Simulation summary

Q: What does DFT-PBE give for LiSi2B (P42/ncm)?
A: The formation energy is -0.1 eV per atom.